- Cu2HgGeTe2Se2 [C2], temperature: 300, mass of: Ge, mass: 28.1: Boltzmann equation in r2SCAN+rVV10, with Ge's mass set to 28.1 (remark: without scattering by electrons) b-direction κph at room temperature from the Peierls–Boltzmann equation at the r²SCAN level, with one element assigned a different atomic mass 1.97 W/m·K, r²SCAN Boltzmann transport lattice thermal conductivity κ_lat along c at room temperature with an artificial mass for one element 1.90 W/m·K
- Y2Mn2O7 [Fd-3m], temperature: 300, grain: 20, mass of: Y, mass: 20.0: Boltzmann equation in r2SCAN, with Y's mass set to 20 (remark: without scattering by spins) b-direction κph at room temperature from the Peierls–Boltzmann equation at the r²SCAN level, with one element assigned a different atomic mass 8.49 W/m·K, r²SCAN Boltzmann transport lattice thermal conductivity κ_lat along c at room temperature with an artificial mass for one element 8.49 W/m·K, mean LTC at room temperature and 20 nm grain size from BTE calculations with the r2SCAN meta-GGA after changing one element's atomic mass 3.57 W/m·K